Calculated properties

With r2SCAN, we obtain for Mo3ZrB2C2 (space group Amm2, orthorhombic) a volume of the conventional unit cell (16 atoms) of 176.0 Å³.
Calculations on AcMgCsF6 (space group Imma, orthorhombic) with r2SCAN yield a volume of the conventional unit cell of 649.1 Å³ and a number of formula units Z of 4.